Simulation summary

- Cu2O (Pn-3m), carriers: electrons: full matrix elements in PBEsol, on HSE06's bands electron mobility from full matrix elements 330 cm²/(V s)